Calculated properties

DFT (PBEsol) run on Sc35FeSb18P18 in P3m1 finished: magnetic moment per formula unit = 0.00 μB
DFT (PBE) run on LiCrBO4 in I-4 finished: magnetic moment per formula unit = 0.00 μB
DD-PBE0 run on FrMnBr3 in P63/mmc (remark: not the ground state) finished: magnetic moment per formula unit = 5.0 μB
rev-vdW-DF2+SOC run on Ba2LaRuO6 in R-3 (remark: not the ground state) finished: magnetic moment per formula unit = 2.97 μB